Computed values

compound; space group; case; functional; remark; result
BaSr2Sc2O6; I4/mmm, no. 139; -; rigid-ion Morse (force field); -; "elastic constant C44 34.11 GPa; Poisson's ratio (Hill average) 0.363; longitudinal speed of sound in a polycrystal 5.487 km/s; transverse speed of sound in a polycrystal 2.548 km/s; elastic Debye temperature 337.8 K"
BaAu2AsSe4; I222, no. 23; -; r2SCAN+rVV10; metallic, and in good metals electrons carry most of the heat; "bulk over shear modulus 5.52; longitudinal sound speed 2.42 km/s; transverse sound speed 0.93 km/s; mean sound speed 1.05 km/s; Debye temperature 103 K; minimum lattice thermal conductivity 0.26 W/(m K)"
zincblende Ge0.5Si0.5; -; point defect Pt_Ge; r2SCAN with HSE06 band edges; -; "unpaired electrons (charge +1) 1; unpaired electrons (charge 0) 0.00; unpaired electrons (charge -1) 1; unpaired electrons (charge -2) 0.00"
LaY2Sb; Cmcm; -; r2SCAN+rVV10; -; net magnetic moment 0.48 μB/atom
2H-molybdenum(IV) selenide; -; -; HSE06 + SOC; -; undoped Seebeck coefficient with scattering by density of states (900 K) 594 μV/K
InGeWO6; P42nm, no. 102; -; r2SCAN+U; -; "rms displacement at 298 K (In, c) 0.054 Å; rms displacement at 298 K (In, perpendicular to c) 0.063 Å; rms displacement at 298 K (Ge, c) 0.052 Å; rms displacement at 298 K (Ge, perpendicular to c) 0.057 Å; rms displacement at 298 K (W, c) 0.046 Å; rms displacement at 298 K (W, perpendicular to c) 0.052 Å"
melt-quenched amorphous tantalum bismuth oxide (Ta0.71Bi0.29O2.21); -; -; r2SCAN+rVV10; a learned potential made the glass; "harmonic heat capacity (100 K) 0.126 J/(g K); harmonic heat capacity (150 K) 0.179 J/(g K); harmonic heat capacity (200 K) 0.219 J/(g K); harmonic heat capacity (250 K) 0.249 J/(g K); harmonic heat capacity (300 K) 0.271 J/(g K); harmonic heat capacity (400 K) 0.301 J/(g K)"
Fe2NiAl4; I4/mmm, no. 139; -; r2SCAN; -; resistivity times mean free path along worst axis 53.3 ×10⁻¹⁶ Ω m²
Ti2Fe3Sb2; R3m, no. 160; at 300 kelvin; r2SCAN; -; "frequency below which heat is carried in 100 nm grains (50%) 93 cm-1; frequency below which heat is carried in 100 nm grains (90%) 204 cm-1"
Ir3CuAl4; P4/mmm, no. 123; lattice parameters set to Co3CuAl4 values; PBEsol; -; density of states within about 0.2 eV of the Fermi level 0.191 states/eV per atom
Ti2VSe4; Cm; -; HSE06; -; calculated band gap 0.87 eV
La4Ge2Bi; I-42d, no. 122; -; r2SCAN; -; states at Fermi level with spin-orbit coupling 0.65 per eV per atom
Mn17Fe12; I-43m; -; r2SCAN + SOC; -; orbital moments (spins along a, Fe) 0.038 μB
Np2PON; P3m1, no. 156; -; r2SCAN shifted to the HSE06 gap; -; "refractive index at long wavelengths 3.63; electronic permittivity 13.2; refractive index at 589 nm 4.13; birefringence at long wavelengths 0.099; birefringence at 589 nm 0.022; onset of direct absorption at 1 per μm 1.52 eV"
V2Fe3Sn3; Pmmm; -; PBEsol; -; volume 15.1 Å³/atom
La2CuAl6Si4; R-3m; (10-11) surface, 3.6 Å film; WC; doubtful: it includes the strain energy of another functional's geometry; surface energy 1.29 J/m2